Calculated properties

manganese(II) fluoride (MnF2) (Fm-3m) by r2SCAN+U => unit cell volume (Z = 4) 138.5 Å³